First-principles data

Within LDA+SOC, UNi4Zn in F-43m (+0.8% biaxial strain parallel to (001)) is found to have an atomic volume of 12.6 A^3/atom.

Hf3MoSi2 in Cmmm was studied in HSE06, where its atomic volume equals 17.5 A^3/atom.

BrF5 in Cmc2_1 was studied in HSE06+D3(BJ), where its atomic volume equals 16.0 A^3/atom.

AgPS in Pnma was studied in GGA-PBEsol, where its atomic volume equals 20.1 A^3/atom.